DFT results

| Formula | Symmetry | System | Method | Remark | Result |
|---|---|---|---|---|---|
| NpHgSrI₆ | P312 | - | r2SCAN+rVV10 shifted to the HSE06 gap | - | refractive index at 589 nm (across c) 2.31; refractive index at 589 nm (along c) 2.32 |
| C₁₀H₁₂N₈O₄ | C2/c | - | r2SCAN+rVV10 | - | mean Bader charge (C) 0.95 e; mean Bader charge (H) 0.50 e; mean Bader charge (O) -1.22 e; mean Bader charge (N) -1.33 e |
| fergusonite lanthanum niobate | - | V_O, 8f (0.15, 0.29, 0.66) | r2SCAN with HSE06 band edges | further charges may be stable | zero phonon line (hole capture at charge +1) 3.65 eV; relaxation energy (hole capture at charge +1) 1.33 eV; mean phonon energy (hole capture at charge +1) 46 meV; lower bound on the Huang Rhys factor (hole capture at charge +1) 28.9; classical barrier to nonradiative capture (hole capture at charge +1) 1.02 eV; emission peak if radiative (hole capture at charge +1) 2.32 eV |
| thallium bismuth telluride | R-3m | - | MS2 | - | calculated least direct gap 0.31 eV |
| NbCs₂I₅Br | I4mm | - | r2SCAN+rVV10 shifted to the HSE06 gap | - | calculated onset above band gap 0.74 eV; onset of direct absorption at 10 per μm 2.55 eV; direct absorption at 589 nm 1.4 per μm; efficiency of an ideal solar cell 0.5 μm thick by direct absorption 14.0 % |
| C₆H₄CdN₂O₄S₃ | P2₁2₁2₁ | - | r2SCAN+rVV10 | - | hole mass (along a) 2.5 m_e; hole mass (along b) 6.6 m_e |
| TaNbPdPt | P4mm | - | DFT-r2SCAN | - | unscreened plasma energy of free electrons 4.87 eV; least unscreened plasma energy over polarisations 3.93 eV; lowest plasmon 12.64 eV; sunlight absorbed by an opaque piece 42 %; daylight through a 10 nm film 19 %; width of hyperbolic range 0.00 eV |
| In₄C₃ | R-3m | - | r2SCAN+D3(BJ)-ATM | - | energy of formation 0.8 eV per atom |
| Ca2Rh3Ir | R-3m | - | DFT-r2SCAN | metallic, and in good metals electrons carry most of the heat | bulk over shear modulus 2.54; longitudinal sound speed 4.95 km/s; transverse sound speed 2.51 km/s; mean sound speed 2.82 km/s; Debye temperature 322 K; minimum lattice thermal conductivity 0.82 W/(m K) |
| W3Se2S4 | P3m1 | - | r2SCAN and r2SCAN+rVV10 | signs depend on the cell's orientation | ions' part of the Pockels coefficient (r33) 0.01 pm/V; ions' part of the Pockels coefficient (r51) -0.03 pm/V; ions' part of the Pockels coefficient (r22) 0.03 pm/V; ions' part of the Pockels coefficient (r13) 0.00 pm/V |
| rock salt dysprosium phosphide | - | - | DFT-r2SCAN | - | states at the Fermi level per eV per atom of its element (Dy 5d) 0.076; states at the Fermi level per eV per atom of its element (P 3p) 0.082 |
| TiAu3Zn | C2/m | - | r2SCAN+SOC | - | spin magnetisation 0.19 T |